Simulation summary

KRbAl2Ge2O8 [P3] | revPBE+D3(BJ) | volume of the unit cell (14 atoms) 221.8 Å³ | volume per atom 15.85 Å³
H4PbPCl3 [R3] | PBEsol | volume of the unit cell (hexagonal axes) 536.5 Å³ | number of atoms in the cell 27 | volume per atom 19.87 Å³
Pb2Si6CGe7 [P3m1] | PET-OMat-S (machine-learned potential) | volume of the unit cell (16 atoms) 363.5 Å³ | volume per atom 22.72 Å³
MnCr2PbSe6 [R3] | MACE-MPA-0 (machine-learned potential) | volume of the unit cell (hexagonal axes) 684.2 Å³ | number of atoms in the cell 30
K2Li2STe [P4mm] | WC | volume of the unit cell (6 atoms) 150.7 Å³
BaSnF6 [Fm-3m] | revTPSS | volume of the unit cell 772.1 Å³ | number of formula units Z 4
CaMgO4 [P2_1/c] | SevenNet-0 (machine-learned potential) | volume of the unit cell (Z = 2) 137.6 Å³ | volume per atom 11.47 Å³
Ce3Mn2P2N3 [I4/mmm] | r2SCAN | volume of the unit cell (Z = 2) 298.6 Å³
WMoS2Se2 [P-6m2] | r2SCAN+D3(BJ)-ATM | volume of the unit cell 116.6 Å³ | number of formula units Z 1
ScZr3Pd4 [I4/mmm] | r2SCAN | volume of the unit cell (Z = 2) 294.9 Å³
Mg3ZnTe4 [P-43m] | r2SCAN0 | volume of the unit cell 257.0 Å³ | number of atoms in the cell 8 | volume per atom 32.13 Å³
Al2ScN3 [P3m1] | r2SCAN | volume of the unit cell 140.3 Å³ | number of atoms in the cell 12
La2YFe3Si6 [C2/m] | MS0 | volume of the unit cell (24 atoms) 416.8 Å³
La3RuGa2Zn3 [P-62m] | r2SCAN | volume of the unit cell 197.7 Å³ | number of formula units Z 1
SnAs [P6_3/mmc] | LDA | volume of the unit cell 109.5 Å³ | number of atoms in the cell 4
ScGe2SbTe5 [P3m1] | LDA | volume of the unit cell (9 atoms) 245.1 Å³
La3CuSiSe7 [P6_3] | r2SCAN+rVV10 | volume of the unit cell (24 atoms) 606.2 Å³
Ba2ScNaO4 [P4/mmm] | r2SCAN | volume of the unit cell (Z = 1) 149.5 Å³
Mg3Zn2CdSe3Te3 [Cm] | HSE06 | volume of the unit cell (Z = 2) 690.1 Å³
alpha-NaFeO2-type SrHfN2 [R-3m] | PET-MAD-S 1.6 (machine-learned potential) | volume of the unit cell (hexagonal axes) 169.8 Å³ | number of formula units Z 3 | volume per atom 14.15 Å³
ZrTaAg [P4/nmm] | rev-vdW-DF2 | volume of the unit cell 114.1 Å³ | number of formula units Z 2 | volume per atom 19.01 Å³
MgSn2S2Se [Immm] | r2SCAN | volume of the unit cell 280.3 Å³ | number of atoms in the cell 12 | volume per atom 23.36 Å³
HfNbCN [P2/m] | PBEsol | volume of the unit cell 90.06 Å³ | number of atoms in the cell 8
Ba2NiCu [Amm2] | AM05 | volume of the unit cell 242.7 Å³ | number of atoms in the cell 8